First-principles data

At the evGW@r2SCAN level, CdIn₂SiN₄ [I4̄2m] shows a computed energy band gap of 1.66 eV. At the PBEsol level, PbB₂Se₄(100) [I422] (film 7.4 angstroms in thickness) shows a surface electron affinity of 3.88 eV. At the PET-OMAD-S (machine-learned potential) level, SrAsH [P2₁/m] ((010) biaxial strain, ε∥ = +1.6%, ε⊥ = 0) (remark: without LO-TO splitting) shows a highest optical phonon frequency at Γ of 1889 1/cm. According to r2SCAN, Ca2PtPd [Fm-3m] has an E_f of -0.82 eV/atom. At the HSE06+D3(BJ) level, Cu₂Br₃Cl [Pm] (lattice parameters set to Ag₂Br₃Cl values) (remark: doubtful) shows a computed energy band gap of 1.09 eV. According to r2SCAN, PrBi2O4Br [P4/mmm] (at 600 K) has an upper cut-off frequency enclosing 50% of the integrated spectral thermal conductivity κ(ω) for 100 nm grains of 62 1/cm and an upper cut-off frequency enclosing 90% of the integrated spectral thermal conductivity κ(ω) for 100 nm grains of 322 1/cm. According to HSE06, GaSiF₅ [Immm] has a computed energy band gap of 4.91 eV. According to r2SCAN+rVV10 with HSE06 band edges, antisite silver on the zinc sublattice in silver zinc indium telluride AgZn₂InTe₄ [I4̄2m] (at the chemical potential limit most favorable to the defect) has a midgap formation energy of -0.01 eV.